Calculated properties

With r2SCAN + SOC, we obtain for holes in Cu2MgSnSe4 (P-42m) (remark: The undoped crystal's own electrons and holes change the coefficient by 10 μV/K or more up to 10²⁰ per cm³ at 300 K, up to 10²¹ at 600 K and up to 10²¹ at 900 K, and the second set's often at heavier doping and lower temperature too. Those values, of which some even have their sign reversed, hang on the overlap, and on giving electrons and holes the same relaxation time. r2SCAN can close a real gap. HSE06 gives these bands a gap of 0.40 eV) a Seebeck coefficient at 600 K and a carrier concentration of 1e+18 cm⁻³ of -1 μV K⁻¹, a Seebeck coefficient at 600 K and a carrier concentration of 1e+19 cm⁻³ of 5 μV K⁻¹, a Seebeck coefficient at 600 K and a carrier concentration of 1e+20 cm⁻³ of 66 μV K⁻¹ and a Seebeck coefficient at 600 K and a carrier concentration of 1e+21 cm⁻³ of 120 μV K⁻¹.